SnGe2 (P63/mmc) by DFT-r2SCAN => density 6.50 g/cm³, energy above competing phases 296 meV/atom, cohesive energy 3.38 eV/atom, states at Fermi level 0.51 per eV per atom
YMnNbO6 (Cm) by DFT-r2SCAN => density 4.91 g/cm³, energy above competing phases 82 meV/atom, cohesive energy 6.32 eV/atom